First-principles data

Task: estimate the r2SCAN+U+rVV10 result for AgCu2CoF8 [P1].
Answer: shear modulus μ 29.9 GPa, Young's modulus E 78.2 GPa, Poisson's ratio 0.31, calculated density 5.26 g/cc, hydrostatic bulk modulus 61.6 GPa and universal anisotropy index A^U 1.2